Simulation summary

[TPSSh] orthorhombic BaNiO₂ (space group #63), under +2.4% shear between [001] and [010]: theoretical band gap = 1.78 eV
[r2SCAN+rVV10] Rb4SeS (space group P4/mmm): bulk over shear modulus = 2.51, longitudinal sound speed = 2.93 km/s, transverse sound speed = 1.50 km/s, mean sound speed = 1.68 km/s, Debye temperature = 146 K, minimum lattice thermal conductivity = 0.28 W/(m K)
[r2SCAN+rVV10] triclinic AgC₂N₂H₄S (space group #2): electron density of states mass = 2.3 m_e, effective density of conduction states at 300 K = 8.8e+19 per cm³, distance to the next conduction band = 0.29 eV, hole mass = 1.4 m_e, hole density of states mass = 2.5 m_e, effective density of valence states at 300 K = 9.9e+19 per cm³
[r2SCAN+rVV10] Li2Si3O7 (space group Pbcm), (100) surface: surface semilocal ionisation energy = 8.08 eV, surface semilocal electron affinity = 2.16 eV
[r²SCAN] monoclinic AuCrS₄ (space group #10), 600 K: median speed (heat carriers along the best direction) = 2.3 km/s, median lifetime (heat carriers along the best direction) = 15 ps
[r²SCAN] tetragonal BaGaRuZn₂ (space group #123): wavelength (dip in reflectance) = 420 nm, reflectance (dip in reflectance) = 32 %
[r²SCAN] ThTa2O7 (space group C2/m), (11-1) surface: surface energy = 0.99 J/m2
[r²SCAN] monoclinic C₄Ta₂Ti₃ (space group #12): formation energy = -0.89 eV/atom